PET-OMat-S (machine-learned potential) predicts that the Hf-W-Zn compound HfWZn<sub>4</sub> in F-43m, cubic has a unit cell volume (Z = 4) of 362.3 Å³ and a volume per atom of 15.10 Å³. PET-OMat-S (machine-learned potential) predicts that GeSi<sub>2</sub>O<sub>6</sub> in C222, orthorhombic has a cell volume (18 atoms) of 268.0 Å³. r2SCAN meta-GGA gives Pd5AuSn2 in Pbam a unit cell volume (16 atoms) of 262.4 Å³. r2SCAN meta-GGA predicts that zinc blende HfC has a cell volume V (8 atoms) of 126.6 Å³ and a volume per atom of 15.82 Å³. PET-OMAD-S (machine-learned potential) predicts that the Sc-Nb-W compound ScNbW<sub>4</sub> in F-43m, cubic has a unit cell volume of 420.0 Å³ and a number of formula units Z of 4. r²SCAN+rVV10 gives K3NaPt2As4 in P-1 a unit-cell volume (20 atoms) of 444.8 Å³. r²SCAN+U predicts that copper nickel gold oxide (Cu<sub>3</sub>Ni<sub>2</sub>Au<sub>2</sub>O<sub>8</sub>) in P-1, triclinic has a conventional cell volume of 196.2 Å³ and a number of formula units Z of 1. HSE06 hybrid DFT gives GeSiO4 in Cmcm a cell volume V of 242.6 Å³, a number of atoms in the cell of 24 and a volume per atom of 10.11 Å³. r²SCAN+D4 predicts that BiLaO<sub>2</sub>Te in Cmcm, orthorhombic has a cell volume V (Z = 4) of 422.4 Å³. HSEsol gives Si<sub>5</sub>C in P-6m2, hexagonal a volume of the conventional unit cell (12 atoms) of 196.4 Å³. MACE-MPA-0+D3(BJ) (machine-learned potential) gives Ca<sub>3</sub>Sb<sub>2</sub>S<sub>4</sub>Te<sub>2</sub> in R-3m, rhombohedral a unit cell volume (hexagonal axes) of 853.4 Å³, a number of formula units Z of 3 and a volume per atom of 25.86 Å³. r2SCAN meta-GGA gives platinum indium arsenide (Pt<sub>5</sub>InAs) in P4/mmm, tetragonal a unit cell volume of 114.9 Å³ and a number of atoms in the cell of 7. r²SCAN+U predicts that silver lead neptunium chloride (Ag<sub>2</sub>PbNpCl<sub>8</sub>) in P-1, triclinic has a volume of the conventional unit cell of 350.8 Å³ and a number of formula units Z of 1. r2SCAN meta-GGA gives the W-Mo-Al compound WMo<sub>2</sub>Al in P4<sub>2</sub>/mmc, tetragonal a cell volume (Z = 2) of 121.7 Å³. r2SCAN meta-GGA predicts that PtAgAsO<sub>6</sub> in P-31c, trigonal has a volume of the unit cell of 203.2 Å³ and a number of atoms in the cell of 18. PET-OMAD-S (machine-learned potential) predicts that rock-salt CaO in Fm-3m has a volume of the conventional unit cell (Z = 4) of 108.3 Å³.